formula & symmetry & case & theory & computed lowest direct band-gap energy E$_{dir}$ [eV] & experiment \\
\hline
antifluorite Na2S & Fm-3m & -1% biaxial strain in the (001) plane & GW (G₀W₀@PBE) & 4.261 & - \\
Na3As-type sodium phosphide & - & +1% isotropic strain within the (0001) plane & HSE06@PBE & 1.112 & - \\
wurtzite gallium nitride & P6$_{3}$mc & - & HSEsol & 3.195 & band gap = 3.42 eV (wurtzite, 300 K) \\
trigonal In$_{4}$TeSe$_{2}$S & P3m1 & - & HSE06@PBE & 0.862 & - \\